Computed values

Pd5GeSb (P4/mmm, #123) / vdW-DF-cx / magnetic moment: 0.00 μ_B/atom
MnHfSb2 (P-3m1, #164) / mTASK / magnetic moment: 1.15 μ_B/atom
Mn2InGa (P4/mmm, #123), on the lattice of Ti2InGa / DFT-HSE06 / magnetic moment: 2.07 μ_B/atom
Ti4CuAl3 (Pmma) / DFT-r2SCAN / magnetic moment: 0.00 μ_B/atom
Na3MgP (P-3m1, #164) / DFT-r2SCAN / magnetic moment: 0.00 μ_B/atom
CdCr2Te4 (Fd-3m) / DFT-PBEsol / magnetic moment: 0.85 μ_B/atom
Zn5SeS4 (I-4m2, #119) / DFT-r2SCAN / magnetic moment: 0.00 μ_B/atom
KAlBi (I41/amd) / DFT-r2SCAN / magnetic moment: 0.00 μ_B/atom
ThFe2SnC (Cmcm, #63) / DFT-r2SCAN / magnetic moment: 0.00 μ_B/atom
SnS2 (I-42d, #122) / DFT-r2SCAN / magnetic moment: 0.00 μ_B/atom
Ni6IrCo (P4/mmm, #123) / DFT-r2SCAN / magnetic moment: 0.92 μ_B/atom
IrAg (R-3m, #166) / DFT-r2SCAN / magnetic moment: 0.27 μ_B/atom
CuNbO3(CO2) (P1, #1) / r2SCAN+rVV10 / magnetic moment: 0.00 μ_B/atom
α-MnAs / rVV10 / magnetic moment: 1.43 μ_B/atom [experiment: saturation moment per atom 1.7 μB (NiAs type)]
NiO (R-3m, #166), -0.75% uniaxial strain along [1-100] / DFT-r2SCAN / magnetic moment: 0.00 μ_B/atom
GdI2Br (C2/m) / r2SCAN+rVV10 / magnetic moment: 0.00 μ_B/atom
SrRh (R-3m, #166) / r2SCAN+rVV10 / magnetic moment: 0.00 μ_B/atom
Cr3NbHf2N6 (P3m1, #156) / TASK / magnetic moment: 0.69 μ_B/atom
Sc7RhCl12 (R-3, #148) / DFT-r2SCAN / magnetic moment: 0.00 μ_B/atom
Ce3MgAlS7 (P63) / DFT-r2SCAN / magnetic moment: 0.25 μ_B/atom
CuFeSe2 (P-42m) / PBE+U / magnetic moment: 0.01 μ_B/atom
Zr6TaN8 (Fm-3m) / DFT-r2SCAN / magnetic moment: 0.00 μ_B/atom
TlPb2PuBr8 (P2/m, #10) / r2SCAN+rVV10 / magnetic moment: 0.42 μ_B/atom
Mn2CoInN (P4/mmm, #123) / DFT-r2SCAN / magnetic moment: 0.00 μ_B/atom